Simulation summary

| Compound | Symmetry | Theory | Result |
|---|---|---|---|
| Fe17Y2 | R-3m | MACE-MPA-0 (machine-learned potential) | volume of the conventional unit cell (hexagonal axes) 781.5 Å³; number of atoms in the cell 57 |
| Cu4ThY2 | Imm2 | DFT-r2SCAN | volume of the conventional unit cell (Z = 2) 289.1 Å³; volume per atom 20.65 Å³ |